{"formula": "intermetallic Zr₅Ti₄Ir₄", "sg": "I4/m", "xc": "GGA-PBEsol", "unit cell volume (26 atoms) [Å³]": 475.4}
{"formula": "hcp Co", "sg": "P63/mmc", "xc": "GGA-PBEsol", "cell volume [Å³]": 20.76, "number of atoms in the cell": 2}
{"formula": "EuHfS₃ (europium hafnium sulfide)", "sg": "Pnma", "xc": "r²SCAN", "volume of the unit cell [Å³]": 451.5, "number of atoms in the cell": 20}
{"formula": "Ba3Sr", "sg": "Cmmm", "xc": "PET-OMat-S (machine-learned potential)", "unit cell volume [Å³]": 492.1, "number of formula units Z": 2}
{"formula": "intermetallic AcNiIrGa₂", "sg": "P4/nmm", "xc": "DFT-LDA", "volume of the conventional unit cell (10 atoms) [Å³]": 179.1, "volume per atom [Å³]": 17.91}
{"formula": "MgZn3Se4", "sg": "Pm", "xc": "GGA-PBEsol", "unit cell volume [Å³]": 186.3, "number of formula units Z": 1}
{"formula": "Fe2Pt", "sg": "I4/mmm", "xc": "r²SCAN", "volume of the conventional unit cell [Å³]": 79.38, "number of formula units Z": 2}
{"formula": "Rb₂CaMgSb₂ (rubidium calcium magnesium antimonide)", "sg": "I4mm", "xc": "GGA-PBEsol", "cell volume V (48 atoms) [Å³]": 1748}